Simulation summary

Crystal	Space group	Theory	Result
fcc Pt(100)/hexagonal Sc5Si3(10-10)	-	r2SCAN+rVV10	interface separation energy 5.31 J m⁻²; shortest nearest-neighbor distance across the interface 2.35 Å; junction contact potential 2.69 eV
C15H11IO2S	P-1	r2SCAN+rVV10	nearest-neighbour C–H distance 1.08 Å; nearest-neighbour C–O distance 1.37 Å; first-neighbor distance r(C–C) 1.38 Å; nearest-neighbour O–S distance 1.50 Å; nearest-neighbour C–I distance 2.10 Å